Simulation summary

We ran r2SCAN meta-GGA on Al8 Ni1 Pt3 in Pm-3m and found that its cell volume is 199.0 Å³ and its number of atoms in the cell is 12.
When KBa2NbO4(O2) in C2/c is calculated with r2SCAN meta-GGA, the cell volume is 762.4 Å³ and the number of atoms in the cell is 40.
When Pd1 Ru1 Zr4 in P4/mmm is calculated with SevenNet-l3i5 (machine-learned potential) (remark: doubtful: it relaxed to a cell whose proportions differ from the given one's by over 8%), the cell volume is 122.1 Å³ and the number of atoms in the cell is 6.
When Al1 B2 N2 P1 in P3m1 is calculated with PET-OMat-S (machine-learned potential), the cell volume is 57.65 Å³, the number of formula units Z is 1 and the volume per atom is 9.608 Å³.
We ran DFT-LDA on Ag1 Al2 Cu2 Ni3 in Pmmm and found that its cell volume (8 atoms) is 93.71 Å³.
When Ga6 La1 Pt4 in P-6m2 is calculated with r2SCAN meta-GGA, the cell volume is 190.2 Å³ and the number of formula units Z is 1.
When chondrodite Mg5Si2O8F2 is calculated with r2SCAN meta-GGA, the cell volume is 355.3 Å³ and the number of atoms in the cell is 34.
We ran r2SCAN+SOC on Mg2ZnCdTe4 in Pm and found that its cell volume (8 atoms) is 262.6 Å³ and its volume per atom is 32.82 Å³.
We ran DFT (PBE) on Ba2 Fe1 O6 V1 in P4/mmm and found that its cell volume is 128.3 Å³ and its number of atoms in the cell is 10.
We ran DFT (PBE) on tetragonal SnO and found that its cell volume is 75.88 Å³ and its number of formula units Z is 2.
When Au3 Ni1 in P63/mmc is calculated with OFR2, the cell volume is 124.3 Å³ and the number of formula units Z is 2.
We ran r2SCAN meta-GGA on In1 Nb1 S2 in P-6m2 and found that its cell volume (4 atoms) is 80.64 Å³.
When PtV2Te3 in R-3c is calculated with r2SCAN+rVV10, the cell volume (hexagonal axes, 36 atoms) is 797.0 Å³.
We ran WC on Cu2 P2 Zr1 in P-3m1 and found that its cell volume (5 atoms) is 75.37 Å³.
When As1 Ga2 Sb1 in Cmmm is calculated with DFT-LDA, the cell volume (16 atoms) is 426.5 Å³.
We ran PET-OMat-S (machine-learned potential) on Pb2 Se1 Te1 in P4/nmm and found that its cell volume is 262.4 Å³, its number of formula units Z is 2 and its volume per atom is 32.80 Å³.
We ran r2SCAN meta-GGA on In2SnBr2I2 in C2/m and found that its cell volume is 533.6 Å³ and its number of formula units Z is 2.
When Cd2 Li1 in P6222 is calculated with r2SCAN meta-GGA, the cell volume (9 atoms) is 176.9 Å³.
When chalcopyrite ZnSnAs2 in I-42d is calculated with HSE06 hybrid DFT, the cell volume (Z = 4) is 407.5 Å³.
When As8 Pd1 Pt3 in R-3 is calculated with DFT (PBEsol), the cell volume (hexagonal axes, Z = 3) is 642.9 Å³ and the volume per atom is 17.86 Å³.
We ran r2SCAN meta-GGA on C1 Si1 in P3m1 and found that its cell volume (Z = 5) is 103.3 Å³.
We ran r2SCAN meta-GGA on ZrPt9Al2 in P4/mmm and found that its cell volume is 182.9 Å³ and its number of formula units Z is 1.
We ran r2SCAN meta-GGA on Cd1 Ga1 Li1 in P63/mmc and found that its cell volume (6 atoms) is 111.8 Å³ and its volume per atom is 18.63 Å³.
We ran PET-OMat-S (machine-learned potential) on Hg1 Pb1 S2 in P-4m2 and found that its cell volume (Z = 1) is 126.1 Å³.
We ran SevenNet-l3i5 (machine-learned potential) on BaCa2PbO in P4/mmm and found that its cell volume (Z = 1) is 136.9 Å³.
When Te1 W3 in Pm-3n is calculated with r2SCAN-L, the cell volume (Z = 2) is 137.1 Å³ and the volume per atom is 17.14 Å³.
We ran r2SCAN meta-GGA on Al3 As4 Ga2 Sb1 in Imm2 and found that its cell volume is 480.9 Å³ and its number of formula units Z is 2.
We ran r2SCAN meta-GGA on Cr2 O7 Rb2 in C2/c and found that its cell volume (44 atoms) is 781.4 Å³ and its volume per atom is 17.76 Å³.
We ran r2SCAN meta-GGA on CrTi2N3 in Immm and found that its cell volume is 111.6 Å³, its number of atoms in the cell is 12 and its volume per atom is 9.300 Å³.
We ran r2SCAN meta-GGA on As8 Ga5 In3 in Cm and found that its cell volume (32 atoms) is 794.5 Å³.
When Ba1 Ca1 O2 in P-6m2 is calculated with r2SCAN meta-GGA, the cell volume (4 atoms) is 68.27 Å³.
We ran r2SCAN meta-GGA on Hf3 Mg1 N4 in I4/mmm and found that its cell volume (Z = 2) is 180.3 Å³ and its volume per atom is 11.27 Å³.